First-principles data

As2CaO6 (space group P-31m)
functional: r²SCAN
lattice thermal conductivity along a at 300 K by the Boltzmann equation in r2SCAN: 21.76 W/(m K)
lattice thermal conductivity along b at 300 K by the Boltzmann equation in r2SCAN: 21.76 W/(m K)
lattice thermal conductivity along c at 300 K by the Boltzmann equation in r2SCAN: 7.81 W/(m K)
free path beyond which half of the heat is carried at 300 K by the Boltzmann equation in r2SCAN: 34.9 nm
mean lattice thermal conductivity with one isotope of each element at 300 K by the Boltzmann equation in r2SCAN: 17.26 W/(m K)
share of the heat-carrying phonons' scattering that is by four-phonon collisions at 300 K by the Boltzmann equation in r2SCAN: 3.4 %